First-principles data

Zr2N2S (0001) (P6_3/mmc)/BaHCl (001) (P4/nmm) interface by r2SCAN+rVV10 with HSE06 band edges → valence offset (film less substrate) 1.04 eV, conduction offset (film less substrate) -1.96 eV